First-principles data

Crystal & Space group & System & Theory & Remark & Result \\
\hline
Co4Ir3 & I4/mmm, tetragonal & - & r2SCAN & - & states at the Fermi level 0.97 per eV per atom \\
TiTaN & P4/mmm & - & r2SCAN & - & states at Fermi level with spin-orbit coupling 0.32 per eV per atom; cohesive energy with spin-orbit coupling 6.87 eV/atom \\
K2Na4Be2O5 & P42/mnm & Al on Be's site, in the growth that favours it most & r2SCAN with HSE06 band edges & - & formation energy with Fermi level in mid gap 1.17 eV \\
InAl3Se4 & P63mc & at 3 GPa & HSE06+D3(BJ) & without LO-TO splitting & highest zone-center phonon 491 cm⁻¹ \\
BIrNSr & P4/nmm, tetragonal & - & r2SCAN & - & interband ε2 (0.5 eV) 14; interband ε2 (0.75 eV) 8.0; interband ε2 (1 eV) 7.1; interband ε2 (1.25 eV) 8.4; interband ε2 (1.5 eV) 8.7; interband ε2 (2 eV) 11 \\
CsRbH2Cl4 & I422 & - & r2SCAN+rVV10 & - & nearest neighbours (H–Cl) 1.56 Å; nearest neighbours (Cs–Cl) 3.45 Å; nearest neighbours (Rb–Cl) 3.45 Å \\
Al3BP3Sb & Amm2, orthorhombic & - & r2SCAN & - & lowest optical phonon at the zone centre (negative if imaginary) 90.32 cm⁻¹ \\
I-Cu2S4W & - & H_{i} & r2SCAN+rVV10 with HSE06 band edges & - & zero phonon line (hole capture at charge 0) 1.26 eV; relaxation energy (hole capture at charge 0) 0.19 eV; mean phonon energy (hole capture at charge 0) 41 meV; lower bound on the Huang Rhys factor (hole capture at charge 0) 4.7; classical barrier to nonradiative capture (hole capture at charge 0) 1.48 eV; emission peak if radiative (hole capture at charge 0) 1.07 eV \\
Mg5Au3 & I4/mcm & - & r2SCAN & - & states at the Fermi level per eV per atom of its element (Au 5d) 0.021 \\
AlNOZn & Pca21, orthorhombic & - & r2SCAN & - & energy above hull 9 meV/atom; cohesive energy 4.86 eV/atom; density 4.61 g/cm³ \\
BaCo2(PO4)2 & R-3 & at 300 K & r2SCAN+U & - & median speed (heat carriers along the worst direction) 1.8 km/s; median lifetime (heat carriers along the worst direction) 11 ps \\
MnSb3(PO4)6 & P1 & - & r2SCAN+U and HSE06 & - & static dielectric constant 6.5 \\
AgGaO4Si & I-4, tetragonal & electrons in the conduction band & HSE06+SOC & - & Seebeck coefficient at 900 K (doping 1e+18 per cm³) -522 μV/K; Seebeck coefficient at 900 K (doping 1e+19 per cm³) -326 μV/K; Seebeck coefficient at 900 K (doping 1e+20 per cm³) -146 μV/K \\
ordered LiTa0.5Nb0.5O3 & Imm2, orthorhombic & - & PBEsol & - & electron effective mass 0.53 electron masses \\
FeNiPt6 & P4/mmm, tetragonal & - & PBEsol+DMFT at 600 K with a fixed double counting & - & magnetic ions' share of the states at the poorer edge of the gap by DMFT, taken as 0 if there is no gap or a wide band sets it 0.00 % \\
K3InNp2S6 & C2/m & - & r2SCAN+rVV10 & - & electrons per atom (filled shells, K 3p) 6.0; band centre from the valence band top (filled shells, K 3p) -14.59 eV; electrons per atom (filled shells, In 5s) 0.9; band centre from the valence band top (filled shells, In 5s) -6.95 eV; electrons per atom (filled shells, In 5p) 1.5; electrons per atom (filled shells, Np 6d) 1.9 \\
F2O4Ru2V & Pc, monoclinic & - & r2SCAN+U & - & volume 10.9 Å³ per atom \\
BMg3N3 & P4/mmm, tetragonal & Be_{B}, Δμ at the growth limit of lowest defect ΔH_f & r2SCAN with HSE06 band edges & - & formation energy with Fermi level in mid gap 0.60 eV \\
CaO6OsRu & P312, trigonal & - & LAK & - & calculated smallest direct gap 0.207 eV \\
Y3CuSiS7 & P63 & Mg on Y's site & r2SCAN with HSE06 band edges & further charges may be stable & unpaired electrons (charge 0) 1; unpaired electrons (charge -1) 0.00 \\
O2Te & C2, monoclinic & - & r2SCAN+SOC & - & valence spin splitting 0.00 meV; valence spin splitting coefficient α 0.11 eV Å; conduction spin splitting 140 meV \\
Au2CuZr & Pmmn, orthorhombic & - & r2SCAN & - & resistivity times mean free path along worst axis 19.6 ×10⁻¹⁶ Ω m² \\
CaGeLi2O4 & I-42m, tetragonal & V_{Ca} & r2SCAN with HSE06 band edges & - & zero phonon line (electron capture at charge -1) 4.29 eV; relaxation energy (electron capture at charge -1) 1.24 eV; mean phonon energy (electron capture at charge -1) 62 meV; lower bound on the Huang Rhys factor (electron capture at charge -1) 20.0; classical barrier to nonradiative capture (electron capture at charge -1) 1.87 eV; emission peak if radiative (electron capture at charge -1) 3.05 eV \\
SrTi3N & P4/mmm & - & r2SCAN & - & largest atomic moment 1.03 μB; magnetisation 0.00 T; size of the spin polarisation at Fermi level 0.00 %; lead of parallel spins over the best other order -52 meV per magnetic atom \\